Nd3SbO7 (space group Cmcm) by r²SCAN => 11 component of the elastic stiffness tensor in Voigt notation 278 GPa, 12 component of the elastic stiffness tensor in Voigt notation 99.8 GPa, 13 component of the elastic stiffness tensor in Voigt notation 126 GPa, 22 component of the elastic stiffness tensor in Voigt notation 201 GPa, 23 component of the elastic stiffness tensor in Voigt notation 57.7 GPa, 33 component of the elastic stiffness tensor in Voigt notation 265 GPa
monoclinic Bi3MnO7 (space group #6) by r²SCAN+U => B0 92 GPa
orthorhombic La2WN4 (010) surface (space group #70), 13.3-Å-thick slab by HISS => computed minimum direct band gap 2.585 eV
orthorhombic HfSe5 (space group #63) by BEEF-vdW => ΔEf -0.65 eV atom⁻¹
Ti2Pd6Au (space group C2/m) by r²SCAN => Fermi-level DOS projected onto Ti 3d orbitals (per eV per Ti atom) 1.63, Fermi-level DOS projected onto Pd 4d orbitals (per eV per Pd atom) 0.30, Fermi-level DOS projected onto Au 5d orbitals (per eV per Au atom) 0.10
monoclinic Nb2VO5 (space group #9) by r²SCAN+U => average volume per atom 11.3 Å³/atom
SbPO4 (space group Cmcm) by r²SCAN => ΔEf -1.97 eV atom⁻¹
orthorhombic Mg6NiCu5 (space group #71) by r²SCAN => resistivity–mean free path product along the worst axis 9.84 ×10⁻¹⁶ Ω m²
BiHfZrO6 (space group Cmm2) by r²SCAN => 44 component of the elastic stiffness tensor in Voigt notation 58.8 GPa, 55 component of the elastic stiffness tensor in Voigt notation 97.2 GPa, 66 component of the elastic stiffness tensor in Voigt notation 30.5 GPa
tetragonal La2MnPt9 (space group #123) by r²SCAN => electron occupation of the 5d subshell per lanthanum atom 2.4, normalized first moment of the occupied La 5d projected density of states about EF -3.50 eV, electron occupation of the 4f subshell per lanthanum atom 0.3, normalized first moment of the occupied La 4f projected density of states about EF -2.54 eV, electron occupation of the 3d subshell per manganese atom 5.4, normalized first moment of the occupied Mn 3d projected density of states about EF -2.87 eV
MgZnS2 (space group Cm), holes by r²SCAN+SOC => maximum PF/τ at 300 K 20 ×10¹⁰ W/(m K² s), maximum PF/τ at 600 K 49 ×10¹⁰ W/(m K² s), maximum PF/τ at 900 K 72 ×10¹⁰ W/(m K² s)
hexagonal Ti2Ta3Ru (space group #194) by r²SCAN => principal component of the electric field gradient at the titanium site -3.33 ×10²¹ V/m², EFG asymmetry parameter η at the Ti site 0.00, Ti NQCC (absolute value) 19.9 MHz, highest pure quadrupole resonance frequency of titanium 4.27 MHz, principal component of the electric field gradient at the tantalum site -8.42 ×10²¹ V/m², EFG asymmetry parameter η at the Ta site 0.04